We ran r2SCAN on a (1 1 0)-oriented NiAsS surface (#198) (S termination above Ni₂AsS) and found that its work function φ is 5.42 eV.